Computed values

Formula  Space group  Functional  Alloy formation enthalpy from the I$\bar{4}$2m parent compounds MgCu$_{2}$GeSe$_{4}$ and MgCu$_{2}$GeTe$_{4}$ [meV atom⁻¹]
MgCu2GeTe2Se2  Fmm2  DFT (LDA)  16.44